Computed values

1. Y3Ga5O12 (Ia-3d), start: HSE06: G₀W₀@HSE06 (with r2SCAN's spin-orbit coupling added) min. E$_g$^dir (G0W0+SOC, HSE06 start) 6.49 eV, E$_g$^dir − E$_g$ (HSE06+G0W0, with SOC) 0.00 eV